Computed values

Hf7Sb2As2 (Imm2) was studied in DFT (r2SCAN), where its absorption of a small sphere in water (400 to 700 nm) equals 14 μm²/μm³ and its absorption of a small sphere in water (700 to 1350 nm) equals 5.2 μm²/μm³.
Na2TbAcSe4 (P2/m) was studied in r2SCAN+rVV10, where its electron mass (at 6° from c) equals 0.43 m_e, its electron mass (along b) equals 0.52 m_e and its electron mass (at 6° from the normal to the bc plane) equals 0.80 m_e.
Within r2SCAN + spin-orbit coupling, Hf3CoGa3Ge2 (P-62m) is found to have a spin magnetisation of 0.11 T.
Within r2SCAN+U+rVV10, Mn(OH)F (R3m) is found to have an electron density of states mass of 0.50 m_e, an effective density of conduction states at 300 K of 8.9e+18 per cm³, a distance to the next conduction band of its spin of 2.07 eV, a hole mass of 14 m_e, a hole density of states mass of 17 m_e and an effective density of valence states at 300 K of 1.7e+21 per cm³.